Computed values

- CoTiGe (space group P6̄2m, No. 189), [112̄0] axis strained by -3.6%, remaining dimensions unchanged: PBEsol+DMFT electronic specific-heat coefficient γ 7.848 mJ/(mol K²)
- Ti₂FeVMn₄N₂ (space group I4/mmm, No. 139): PBEsol+DMFT electronic specific-heat coefficient γ 60.27 mJ/(mol K²)
- GaRu₄Sc₅ (space group P4/mmm, No. 123): PBEsol+DMFT electronic specific-heat coefficient γ 13.77 mJ/(mol K²)
- Mg₁₃Li₃ (space group Amm2, No. 38): r2SCAN meta-GGA E_hull 8 meV/atom, cohesive energy (E_coh) 1.71 eV atom⁻¹, DOS at the Fermi level 0.34 per eV per atom, bare electronic specific heat coefficient γ 12.8 mJ/(mol K²), density 1.59 g/cc
- Ga₃PtCo₂ (space group P4/mmm, No. 123): PBEsol+DMFT electronic specific-heat coefficient γ 6.060 mJ/(mol K²)
- amorphous In71Zn29 oxide: r2SCAN+rVV10 (remark: a learned potential made the glass) phonon contribution to the entropy at room temperature 2.75 k_B per atom, zero-point vibrational energy (ZPVE) 58.6 meV/atom
- CuNi₁₄Si (space group Amm2, No. 38): r2SCAN meta-GGA E_hull 48 meV/atom, cohesive energy (E_coh) 4.67 eV atom⁻¹, DOS at the Fermi level 1.02 per eV per atom, bare electronic specific heat coefficient γ 38.7 mJ/(mol K²), density 8.97 g/cc
- NbMo3Co4Si4 (space group Cm): r2SCAN, harmonic, at constant volume constant-volume heat capacity at 298 K (r2SCAN, harmonic approximation) 259 J/(mol K)
- Ga₃Ru₂Y₃ (space group Cmcm, No. 63): r2SCAN meta-GGA E_hull 0.0 meV/atom, cohesive energy (E_coh) 4.83 eV atom⁻¹, DOS at the Fermi level 0.54 per eV per atom, bare electronic specific heat coefficient γ 10.24 mJ/(mol K²), density 6.95 g/cc
- TiNa₈As₄ (space group Fd3̄m, No. 227): r2SCAN meta-GGA S_vib at 50 K 48 J/(mol K), S_vib at 100 K 164 J/(mol K), S_vib at 200 K 344 J/(mol K), S_vib at 298 K 464 J/(mol K), S_vib at 600 K 685 J/(mol K), S_vib at 1000 K 849 J/(mol K)
- Ba₂TeSe (space group R3̄m, No. 166): r2SCAN+rVV10 S_vib at 50 K 35.6 J/(mol K), S_vib at 100 K 87.2 J/(mol K), S_vib at 200 K 151.2 J/(mol K), S_vib at 298 K 190.0 J/(mol K), S_vib at 600 K 259.2 J/(mol K), S_vib at 1000 K 310.0 J/(mol K)
- MnAsO₄ (space group P2₁/c, No. 14): r2SCAN+U S_vib at 50 K 6.0 J/(mol K), S_vib at 100 K 25.2 J/(mol K), S_vib at 200 K 68.4 J/(mol K), S_vib at 298 K 106.2 J/(mol K), S_vib at 600 K 191.4 J/(mol K), S_vib at 1000 K 263.4 J/(mol K)
- α-FeSi₂: PBEsol+DMFT electronic specific-heat coefficient γ 2.541 mJ/(mol K²)
- Sc₂Ba₃O₅Se (space group P4/mmm, No. 123): r2SCAN meta-GGA S_vib at 50 K 33 J/(mol K), S_vib at 100 K 101 J/(mol K), S_vib at 200 K 219 J/(mol K), S_vib at 298 K 308 J/(mol K), S_vib at 600 K 484 J/(mol K), S_vib at 1000 K 620 J/(mol K)
- NiLaO₂ (space group P4/mmm, No. 123): PBEsol+DMFT electronic specific-heat coefficient γ 24.868 mJ/(mol K²)
- AlV₂C MAX phase: PBEsol+DMFT electronic specific-heat coefficient γ 7.212 mJ/(mol K²); vs observed: Sommerfeld coefficient 9.08 mJ/(mol K²) (MAX phase, low-temperature heat capacity)